Q: What does r2SCAN give for Ge9 Li4 O20 (space group C2)?
A: The band gap Eg neglecting spin-orbit coupling (r2SCAN) is 3.89 eV.

Task: estimate the HSE06 result for the H_i defect in Er1 F1 Mo1 O4 (space group P21/c) (remark: 4f levels left out).
Answer: (+/0) defect level above the top of the valence band 3.62 eV and (+/0) defect level below the bottom of the conduction band 1.62 eV

Task: estimate the r2SCAN + spin-orbit coupling result for electrons in Bi2Al4O9 (space group Pbam).
Answer: maximum power factor per unit relaxation time (PF/τ) at 300 K 3.7 ×10¹⁰ W/(m K² s), maximum power factor per unit relaxation time (PF/τ) at 600 K 11 ×10¹⁰ W/(m K² s) and maximum power factor per unit relaxation time (PF/τ) at 900 K 20 ×10¹⁰ W/(m K² s)

Q: What does r2SCAN give for Ge4 Hf1 Ni2 Ti1 (space group P4mm)?
A: The absolute value of the spin moment μS at the Ti site (SOC included) is 0.19 Bohr magnetons, the absolute value of the spin moment μS at the Ni site (SOC included) is 0.45 Bohr magnetons and the total spin magnetic moment with spin-orbit coupling is 1.17 μB per formula unit.

Q: What does r2SCAN+U give for mullite-type GdMn2O5?
A: The 5d orbital population per Gd atom (occupied states) is 1.1, the gadolinium 5d band centre (filled states only, valence band top at zero) is -3.50 eV, the 4f orbital population per Gd atom (occupied states) is 7.1, the gadolinium 4f band centre (filled states only, valence band top at zero) is -2.88 eV, the 3d orbital population per Mn atom (occupied states) is 4.8 and the manganese 3d band centre (filled states only, valence band top at zero) is -3.75 eV.

Q: What does r2SCAN+rVV10 with HSE06 band edges give for Mg on Ga's site in InGa2Sb3 (space group Cc) (site 4a at 0.5 0.25 1.0, in the growth that favours it most)?
A: The defect formation energy at mid-gap is 0.35 eV.

Q: What does r2SCAN+U+rVV10 give for Cs3Mn2Br7 (space group I4/mmm)?
A: The calculated direct band gap is 4.00 eV.

Q: What does r2SCAN give for Cd3Ga2Se6 (space group R3)?
A: The heat of formation is -0.7 eV per atom.

Task: estimate the HSE06 result for Li24 Mo1 Nb7 O32 (space group Cm).
Answer: calculated band gap Eg 2.1 eV

Q: What does r2SCAN+rVV10 with HSE06 band edges give for the Nb_W defect in ordered W0.5Mo0.5Se2 (space group Cmm2)?
A: The (0/−) defect level above the top of the valence band is 0.10 eV and the (0/−) defect level below the bottom of the conduction band is 1.40 eV.

Task: estimate the r2SCAN result for holmium mononitride (HoN) (space group Fm-3m) (at 600 K).
Answer: phonon thermal conductivity 9.4 W m-1 K-1, phonon thermal conductivity of the isotopically pure crystal 9.4 W m-1 K-1, κ_lat (grain size 100 nm) 7.5 W m-1 K-1, lattice contribution to the thermal diffusivity 3.4 mm²/s, CV 2.77 MJ/(m³ K) and mode-heat-capacity-weighted average anharmonic linewidth as a percentage of frequency 3.8

Task: estimate the r2SCAN shifted to the HSE06 gap + spin-orbit coupling result for Br6 Li2 Te1 (space group P-31m).
Answer: ordinary refractive index at 589 nm 2.68 and RI at 589 nm (along c) 2.59

Q: What does r2SCAN give for Cu1 S2 Y1 (space group P3m1) (at 300 K)?
A: The wavenumber below which vibrational modes carry 50% of the heat current is 42 cm⁻¹ and the wavenumber below which vibrational modes carry 90% of the heat current is 122 cm⁻¹.

Q: What does r2SCAN give for B4 Mg1 Mo1 (space group P6/mmm)?
A: The calculated density is 5.00 g/cm^3, the formation energy with respect to competing phases is 33 meV per atom, the cohesive energy Ec is 5.67 eV per atom and the DOS(EF) is 0.16 per eV per atom.

Task: estimate the PBEsol result for Ag2 Cu1 W1 (space group P4/mmm).
Answer: elastic stiffness c33 207.2 GPa, elastic stiffness c44 83.98 GPa, Poisson's ratio (Hill) 0.359, longitudinal sound velocity vl (polycrystalline) 4.411 km/s, vt (polycrystal) 2.068 km/s and θD^el 281.4 K

Q: What does r2SCAN give for At1 Cl2 Li3 (space group Imm2)?
A: The electron effective mass for density of states calculations is 0.41 m_0, the electron effective density of states (Nc) at 300 K is 6.5e+18 per cm³, the energy separation between the two lowest conduction bands is 1.49 eV, the valence-band hole effective mass is 0.90 m_0, the density of states effective mass of holes is 3.9 m_0 and the effective DOS Nv (T = 300 K) is 2e+20 per cm³.